Q: What does r2SCAN+U give for the aluminum tungsten oxide AlWO₄ in C2/m?
A: The conventional cell volume (24 atoms) is 237.8 Å³.

Q: What does PBEsol give for Hf2Si in I4/mcm?
A: The unit cell volume (12 atoms) is 218.0 Å³.

Task: estimate the SCAN result for the yttrium gallium oxide Y₃Ga₅O₁₂ in Ia-3d.
Answer: volume of the conventional unit cell (160 atoms) 1851 Å³

Task: estimate the PBE+D3(BJ) result for VW₃Se₂Te₆ in Pm.
Answer: volume of the conventional unit cell (12 atoms) 278.3 Å³